{"compound": "Sc5Ge2Bi", "space_group": "I4/mcm", "method": "r²SCAN", "bandgap calculated with spin–orbit coupling (SOC) [eV]": 0.00}
{"compound": "Sn12PoS23", "space_group": "R3", "method": "HSE06+D3", "bandgap calculated with spin–orbit coupling (SOC) [eV]": 1.46, "theoretical density [g cm⁻³]": 4.88, "signed distance to the hull of all other phases (positive above) [meV/atom]": 20}
{"compound": "BaPb3Ti4O12", "space_group": "Pmm2", "method": "HSE", "bandgap calculated with spin–orbit coupling (SOC) [eV]": 3.11}
{"compound": "tetragonal MgZrPt4Zn2", "space_group": "P4/mmm", "method": "r²SCAN", "bandgap calculated with spin–orbit coupling (SOC) [eV]": 0.00}
{"compound": "trigonal Pt3Bi4Te2", "space_group": "P31m", "method": "HSE", "bandgap calculated with spin–orbit coupling (SOC) [eV]": 0.00}
{"compound": "tetragonal MgHf2Ga2", "space_group": "P4/mbm", "method": "r²SCAN", "bandgap calculated with spin–orbit coupling (SOC) [eV]": 0.00}
{"compound": "orthorhombic YSc4Sb5", "space_group": "Immm", "method": "HSE", "bandgap calculated with spin–orbit coupling (SOC) [eV]": 0.00}
{"compound": "monoclinic Pd2Pt3Sb2", "space_group": "C2/m", "method": "HSE", "bandgap calculated with spin–orbit coupling (SOC) [eV]": 0.00}
{"compound": "Sc4ZnC2Bi", "space_group": "P-6m2", "method": "r²SCAN", "bandgap calculated with spin–orbit coupling (SOC) [eV]": 0.00}
{"compound": "cubic Tl4AgSn3Br12", "space_group": "Im-3m", "method": "r2SCAN+rVV10", "bandgap calculated with spin–orbit coupling (SOC) [eV]": 0.00}
{"compound": "monoclinic Ba2Pt2In", "space_group": "C2/c", "method": "r²SCAN", "bandgap calculated with spin–orbit coupling (SOC) [eV]": 0.00}
{"compound": "cubic NbWMo2", "space_group": "Fm-3m", "method": "r²SCAN", "bandgap calculated with spin–orbit coupling (SOC) [eV]": 0.00}
{"compound": "tetragonal HfFeGe2", "space_group": "P4/nmm", "method": "r²SCAN", "bandgap calculated with spin–orbit coupling (SOC) [eV]": 0.00}
{"compound": "trigonal Cs3RbTl2F9", "space_group": "P-3m1", "method": "r²SCAN", "bandgap calculated with spin–orbit coupling (SOC) [eV]": 0.00}
{"compound": "trigonal TaNb2Mn8Al", "space_group": "P3m1", "method": "r²SCAN", "bandgap calculated with spin–orbit coupling (SOC) [eV]": 0.00}
{"compound": "K3Au5In", "space_group": "Imma", "method": "r²SCAN", "bandgap calculated with spin–orbit coupling (SOC) [eV]": 0.00}